DFT results

Calculations on MgTa3Ru4 [Pmmm] with r2SCAN yield an energy above hull of 36 meV/atom, a cohesive energy of 6.79 eV/atom, a states at Fermi level of 0.37 per eV per atom, an unenhanced Sommerfeld coefficient of 6.96 mJ/(mol K²), a density of 13.07 g/cm³ and a formation energy with spin-orbit coupling of -0.456 eV/atom.

Calculations on NbRuPtGa [I-4m2] with r2SCAN yield an energy above hull of 89 meV/atom, a cohesive energy of 5.89 eV/atom, a states at Fermi level of 0.17 per eV per atom, an unenhanced Sommerfeld coefficient of 1.64 mJ/(mol K²), a density of 12.62 g/cm³ and a formation energy with spin-orbit coupling of -0.569 eV/atom.

With PBEsol+DMFT, we obtain for NbTa2Fe3 [P4/mmm] an electronic heat capacity coefficient γ of 58.152 mJ/(mol K²).

With r2SCAN, we obtain for ScTiSbO6 [P-31c] a vibrational entropy (50 K) of 6.3 J/(mol K), a vibrational entropy (100 K) of 28.8 J/(mol K), a vibrational entropy (200 K) of 89.1 J/(mol K), a vibrational entropy (298 K) of 147.6 J/(mol K), a vibrational entropy (600 K) of 279.9 J/(mol K) and a vibrational entropy (1000 K) of 387.9 J/(mol K).

With r2SCAN, we obtain for V7Ru [I4/mmm] an energy above hull of 0.0 meV/atom, a cohesive energy of 5.07 eV/atom, a states at Fermi level of 1.07 per eV per atom, an unenhanced Sommerfeld coefficient of 20.16 mJ/(mol K²) and a density of 7.22 g/cm³.

With r2SCAN, we obtain for VBe12 [I4/mmm] a vibrational entropy (50 K) of 1 J/(mol K), a vibrational entropy (100 K) of 10 J/(mol K), a vibrational entropy (200 K) of 61 J/(mol K), a vibrational entropy (298 K) of 127 J/(mol K), a vibrational entropy (600 K) of 302 J/(mol K) and a vibrational entropy (1000 K) of 454 J/(mol K).

With r2SCAN, we obtain for NiGaAs [F-43m] an energy above hull of 117 meV/atom, a cohesive energy of 3.73 eV/atom, a states at Fermi level of 0.31 per eV per atom, an unenhanced Sommerfeld coefficient of 2.19 mJ/(mol K²) and a density of 7.37 g/cm³.

Calculations on LaCu6P2 [P4/mmm] with r2SCAN yield an energy above hull of 28 meV/atom, a cohesive energy of 4.23 eV/atom, a states at Fermi level of 0.37 per eV per atom, an unenhanced Sommerfeld coefficient of 7.83 mJ/(mol K²) and a density of 7.34 g/cm³.

Calculations on CaLaInGa [F-43m] with r2SCAN yield an energy above hull of 99 meV/atom, a cohesive energy of 3.38 eV/atom, a states at Fermi level of 0.63 per eV per atom, an unenhanced Sommerfeld coefficient of 5.96 mJ/(mol K²) and a density of 5.42 g/cm³.

With PBEsol+DMFT, we obtain for Ir2Ni [P-3m1] (-2% uniaxial strain along [11-20]) an electronic heat capacity coefficient γ of 10.311 mJ/(mol K²).

With PBEsol+DMFT, we obtain for CrIrTe [Cmcm] (+2.4% shear strain between [010] and [001]) an electronic heat capacity coefficient γ of 3.438 mJ/(mol K²).

Calculations on TaNbIr [Fmmm] with PBEsol+DMFT yield an electronic heat capacity coefficient γ of 6.324 mJ/(mol K²).

Calculations on Sc4Ag [C2/m] with r2SCAN yield an energy above hull of 65 meV/atom, a cohesive energy of 3.85 eV/atom, a states at Fermi level of 1.06 per eV per atom, an unenhanced Sommerfeld coefficient of 12.45 mJ/(mol K²) and a density of 4.13 g/cm³.

With r2SCAN, we obtain for La2Ag3Al [Fmmm] an energy above hull of 45 meV/atom, a cohesive energy of 3.67 eV/atom, a states at Fermi level of 0.80 per eV per atom, an unenhanced Sommerfeld coefficient of 11.28 mJ/(mol K²) and a density of 7.09 g/cm³.

Calculations on Ba2In2Bi3 [C2/m] with r2SCAN+rVV10 yield an energy above hull of 20 meV/atom, a cohesive energy of 3.18 eV/atom, a states at Fermi level of 0.19 per eV per atom, an unenhanced Sommerfeld coefficient of 3.08 mJ/(mol K²), a density of 7.18 g/cm³ and a formation energy with spin-orbit coupling of -0.693 eV/atom.

Calculations on epsilon-HfH2 [I4/mmm] with PET-OMAD-S (machine-learned potential) yield a mean linear thermal expansion coefficient at 300 K of 5.627 10⁻⁶/K, a mean Grüneisen parameter at 300 K of 1.318, a heat capacity at constant pressure at 300 K of 30.24 J/(mol K) and an entropy at 298.15 K of 41.97 J/(mol K).

Calculations on Ti3VS6 [P-31c] with r2SCAN yield an energy above hull of 0.0 meV/atom, a cohesive energy of 5.21 eV/atom, a states at Fermi level of 0.48 per eV per atom, an unenhanced Sommerfeld coefficient of 11.3 mJ/(mol K²) and a density of 3.62 g/cm³. Experimentally, V0.3333TiS2 (alloy) has a Sommerfeld coefficient of 50 mJ/(mol K²).

With PBEsol+DMFT, we obtain for BaCoCu2 [R-3m] an electronic heat capacity coefficient γ of 38.456 mJ/(mol K²).

Calculations on Sr10CuFe4O20 [I4/m] with r2SCAN+U yield an energy above hull of 3 meV/atom, a states at Fermi level of 0.06 per eV per atom, an unenhanced Sommerfeld coefficient of 5.2 mJ/(mol K²) and a density of 5.36 g/cm³.

Calculations on La2Pd6Si [P-3m1] with r2SCAN yield an energy above hull of 43 meV/atom, a cohesive energy of 4.98 eV/atom, a states at Fermi level of 0.58 per eV per atom, an unenhanced Sommerfeld coefficient of 12.24 mJ/(mol K²) and a density of 9.31 g/cm³.

With r2SCAN, we obtain for V5Ru6Si [P2/m] an energy above hull of 1 meV/atom, a cohesive energy of 5.92 eV/atom, a states at Fermi level of 0.63 per eV per atom, an unenhanced Sommerfeld coefficient of 17.8 mJ/(mol K²) and a density of 9.31 g/cm³.

With r2SCAN, we obtain for langasite-type Sr3Al3TaSi2O14 a vibrational entropy (50 K) of 28 J/(mol K), a vibrational entropy (100 K) of 104 J/(mol K), a vibrational entropy (200 K) of 267 J/(mol K), a vibrational entropy (298 K) of 409 J/(mol K), a vibrational entropy (600 K) of 731 J/(mol K) and a vibrational entropy (1000 K) of 1003 J/(mol K).

Calculations on Ag2NiMnO4 [P2/m] with r2SCAN+U yield a vibrational entropy (50 K) of 14.4 J/(mol K), a vibrational entropy (100 K) of 47.2 J/(mol K), a vibrational entropy (200 K) of 112.8 J/(mol K), a vibrational entropy (298 K) of 168.8 J/(mol K), a vibrational entropy (600 K) of 290.4 J/(mol K) and a vibrational entropy (1000 K) of 388.8 J/(mol K).

With r2SCAN, we obtain for GaP a vibrational entropy (50 K) of 3.8 J/(mol K), a vibrational entropy (100 K) of 14.2 J/(mol K), a vibrational entropy (200 K) of 34.8 J/(mol K), a vibrational entropy (298 K) of 51.0 J/(mol K), a vibrational entropy (600 K) of 83.2 J/(mol K) and a vibrational entropy (1000 K) of 108.2 J/(mol K). In experiments on it, the standard entropy is 51.4 J/(mol K) (zincblende, 298.15 K).